Q: What does DFT (PBEsol) give for Fe6RuGe (P4/mmm, #123)?
A: The density is 9.077 g/cc, the average nearest-neighbour interatomic distance is 2.472 Å, the lattice parameter a is 4.033 Å, the lattice parameter c is 5.724 Å and the average Ru-site bond length (8 nearest neighbors) is 2.474 Å.

Task: estimate the DFT (PBEsol) result for Co3FeAl4 (P4/mmm, #123).
Answer: density 6.255 g/cc, average nearest-neighbour interatomic distance 2.440 Å, lattice parameter a 2.825 Å, lattice parameter c 11.33 Å and average Co-site bond length (14 nearest neighbors) 2.612 Å

Task: estimate the DFT (r2SCAN) result for ZnTaN2 (P3m1, #156).
Answer: density 9.17 g/cc, signed distance to the hull of all other phases (positive above) 65 meV per atom, cohesive energy per atom 5.58 eV atom⁻¹ and electronic density of states at the Fermi level N(EF) 0.06 per eV per atom

Q: What does DFT (r2SCAN) give for Ta8W (I4/mmm, #139)?
A: The density is 16.94 g/cc, the signed distance to the hull of all other phases (positive above) is 12 meV per atom, the cohesive energy per atom is 7.98 eV atom⁻¹ and the electronic density of states at the Fermi level N(EF) is 1.09 per eV per atom.